| Compound | Space group | Theory | Result |
|---|---|---|---|
| TlTaSe2 | P-6m2 | r2SCAN meta-GGA | magnetic moment 0.00 μB/formula unit |
| KMgBi intermetallic | P4/nmm | r2SCAN meta-GGA | net moment m per formula unit 0.00 Bohr magnetons |